Calculated properties

DFT (r2SCAN) gives Na$_{2}$BiNpO$_{6}$ [P2$_{1}$/c] a distance to the convex hull of 59 meV atom⁻¹, an E$_{coh}$ of 4.73 eV atom⁻¹, a ρ of 6.93 g/cm³ and a SOC-corrected formation energy of -2.133 eV atom⁻¹.
r2SCAN+rVV10 predicts that C$_{9}$H$_{14}$O$_{3}$ [P$\bar{1}$] has an effective mass of electrons at an angle of 9° to the normal of the (100) plane of 2.1 m_0 and a conduction-band effective mass at 9° to the b direction of 11 m_0.
DFT (r2SCAN) predicts that VRuB [P$\bar{6}$2m] has an interband part of Im ε(ω) at a photon energy of 0.5 eV of 61, an interband part of Im ε(ω) at a photon energy of 0.75 eV of 37, an interband part of Im ε(ω) at a photon energy of 1 eV of 26, an interband part of Im ε(ω) at a photon energy of 1.25 eV of 22, an interband part of Im ε(ω) at a photon energy of 1.5 eV of 23 and an interband part of Im ε(ω) at a photon energy of 2 eV of 29.
DFT-PBEsol gives Hg4Se3Te [Cm] a ρ of 8.013 g/cm³, a mean NN distance of 2.672 Å, a length of lattice vector a of 16.29 Å, a b of 4.406 Å, a cell length c of 7.615 Å and a lattice parameter β (conventional cell) of 117.8 °.
HSE06+SOC predicts that Ag$_{2}$S$_{3}$ [Fdd2] has a ratio of electrical conductivity to relaxation time at 900 K without doping of 0.00016 ×10¹⁸ per Ω m s.
DFT (r2SCAN) gives TiTaP$_{2}$ [P$\bar{3}$m1] (remark: metallic, and in good metals electrons carry most of the heat) a Pugh's ductility index (B/G) of 1.74, a compressional wave velocity of 6.16 km s⁻¹, a S-wave velocity V$_{S}$ of 3.52 km s⁻¹, a v$_{m}$ of 3.91 km s⁻¹, a Θ$_{D}$ of 464 K and a κ$_{L}$,min of 1.2 W/(m K).
DFT (r2SCAN) gives Pb$_{6}$(BP$_{4}$O$_{16}$)(PO$_{4}$) [P$\bar{4}$] an average net Bader charge per Pb atom of 1.54 e, an average net Bader charge per B atom of 2.46 e, an average net Bader charge per P atom of 3.86 e and an average net Bader charge per O atom of -1.55 e.
r2SCAN+U+rVV10 and HSE06 gives V$_{6}$O$_{5}$F$_{19}$ [Cm] a stiffness coefficient c$_{11}$ of 73.9 GPa, a stiffness coefficient c$_{12}$ of 13.4 GPa, a stiffness coefficient c$_{13}$ of 28.4 GPa, a stiffness coefficient c$_{22}$ of 30.3 GPa, a stiffness coefficient c$_{23}$ of 16.1 GPa and a stiffness coefficient c$_{33}$ of 94.8 GPa.
hybrid DFT (HSE06) gives BeO(110) surface [F$\bar{4}$3m] (d$_{slab}$ = 10.8 Å) a computed E$_{g}$^dir of 7.403 eV. In experiments on bulk BeO (P63mc), the band gap is 10.6 eV.
DFT (r2SCAN) predicts that NaLiMgSn [F$\bar{4}$3m] has a heat of formation of -0.33 eV atom⁻¹.
r2SCAN+rVV10 gives ordered MoSe$_{1.5}$S$_{0.5}$ [P3m1] a pressure derivative of the highest mode frequency of 2.9 cm-1/GPa, a Grüneisen parameter of the highest-frequency mode of 0.26, a minimum phonon Gruneisen parameter with a low-frequency cutoff of 50 cm-1 of 0.2 and a volumetric elastic modulus of 39 GPa.
hybrid DFT (HSE06) predicts that CuSI [C2/m] has a computed band gap of 0.00 eV.
r2SCAN+U+rVV10 predicts that CoBr2 [P-3m1] has a distance to the convex hull of 0.0 meV atom⁻¹ and a ρ of 4.90 g/cm³. As measured, it has a density of 4.909 g/cm³ (hexagonal, 298 K).
DFT (r2SCAN) predicts that Cd$_{2}$Zn$_{6}$S$_{5}$Se$_{3}$ [P3m1] has a lowest optical phonon frequency at Γ (imaginary shown as negative) of 21.09 cm⁻¹, a Tr(κ$_{L}$)/3 at 300 K of 5.003 W/(m K), an in-plane (⊥ c) lattice thermal conductivity at 300 K of 5.875 W/(m K), a c-axis phonon thermal conductivity κ$_{ph}$ at T = 300 K of 3.258 W/(m K) and a κ$_{l}$,avg (300 K, no isotope scattering) of 5.159 W/(m K).
r2SCAN+SOC predicts that conduction-band electrons in AgCuZnSnTe$_{4}$ [I$\bar{4}$] (remark: The undoped crystal's own electrons and holes change the coefficient by 10 μV/K or more up to 10¹⁹ per cm³ at 300 K, up to 10²⁰ at 600 K and up to 10²⁰ at 900 K, and the second set's often at heavier doping and lower temperature too. Those values hang on the overlap, and on giving electrons and holes the same relaxation time. r2SCAN can close a real gap. HSE06 gives these bands a gap of 0.24 eV) has a maximum power factor per unit relaxation time (PF/τ) at 300 K of 3.0 ×10¹⁰ W/(m K² s), a maximum power factor per unit relaxation time (PF/τ) at 600 K of 10 ×10¹⁰ W/(m K² s) and a maximum power factor per unit relaxation time (PF/τ) at 900 K of 19 ×10¹⁰ W/(m K² s).
DFT (r2SCAN) gives BaMoO4 [P21/m] an average volume of barium atoms by Bader partitioning of 24.9 Å3, an average volume of molybdenum atoms by Bader partitioning of 10.5 Å3 and an average volume of oxygen atoms by Bader partitioning of 16.9 Å3.
r2SCAN+SOC gives Zr-site Hf in ZrCuGe [Pnma] (1/8 substitution) (remark: doubtful: it includes the strain energy of another functional's geometry) a substitution energy E$_{sub}$ of 0.34 eV.
DFT (r2SCAN) predicts that LaRhC$_{2}$ [Amm2] has an abs. cross section per particle volume (small sphere in water, 400–700 nm) of 13 μm²/μm³ and an abs. cross section per particle volume (small sphere in water, 700–1350 nm) of 2.1 μm²/μm³.
r2SCAN+U predicts that BiCoRuO$_{6}$ [P312] has an EFG tensor eigenvalue V$_{zz}$ for O of -7.74 ×10²¹ V/m², a η of the EFG at O of 0.54, a magnitude of C$_{Q}$(O) of 4.79 MHz and a highest-frequency O NQR line of 1.37 MHz.
DFT (r2SCAN) predicts that stronalsite (Na$_{2}$SrAl$_{4}$Si$_{4}$O$_{16}$) has a computed minimum vertical gap between the valence and conduction bands of 5.49 eV.
DFT (r2SCAN) predicts that nadorite (PbSbO$_{2}$Cl) has a position of the strongest infrared absorption band of 323 cm⁻¹, an integrated IR intensity (strongest peak) of 1096 km/mol, an infrared intensity sum of 3575 km/mol and an ω$_{LO}$,max of 603 cm⁻¹.
DFT (r2SCAN) gives Pt$_{3}$SnBi$_{2}$ [Cmcm] a stiffness coefficient c$_{44}$ of 39.4 GPa, a stiffness coefficient c$_{55}$ of 33.1 GPa and a stiffness coefficient c$_{66}$ of 24.9 GPa.
Stillinger-Weber (force field) gives HgZn$_{2}$Te$_{3}$ [P3m1] (shear strain of +3.6% between the [1$\bar{1}$00] and [11$\bar{2}$0] directions) a lowest optical phonon frequency at Γ (imaginary shown as negative) of 36.92 cm⁻¹.
DFT (r2SCAN) predicts that TaFeRh2 [P4/mmm] (remark: doubtful) has a lowest optical phonon frequency at Γ (imaginary shown as negative) of 134.3 cm⁻¹.